Calculated properties

Crystal; Space group; Functional; Result
CsLaSiO4; P21/m; DFT-r2SCAN; "field gradient Vzz (Cs) 7.14 ×10²¹ V/m²; field gradient's asymmetry (Cs) 0.02; quadrupole coupling size (Cs) 0.592 MHz; highest NQR line (Cs) 0.127 MHz; field gradient Vzz (La) 11.1 ×10²¹ V/m²; field gradient's asymmetry (La) 0.95"
Ni3Pd3S8; R-3m, rhombohedral; DFT-r2SCAN; "plasma frequency 2.71 eV; rms Fermi velocity 3.26 ×10⁵ m/s; resistivity times mean free path 23.7 ×10⁻¹⁶ Ω m²; lowest plasma frequency 2.65 eV; highest plasma frequency 2.83 eV; resistivity times mean free path along best axis 22.5 ×10⁻¹⁶ Ω m²"